| Crystal | Space group | observed | Method | Surface energy [J/m2] |
|---|---|---|---|---|
| (116) tetragonal HfCo2Al5 surface | I4/mmm | - | r2SCAN | 1.95 |
| (10-13) α-Ti surface | P63/mmc | Ti (P63/mmc): mean surface energy 1.7 J/m² | r2SCAN | 2.20 |